Cu2MnGaS4 (I-42m), at 300 K by DFT (r2SCAN) => cubic forces at classical thermal displacements percent of harmonic 22, four phonon percent of heat carrying phonons scattering 18, tunnelling percent of conductivity 1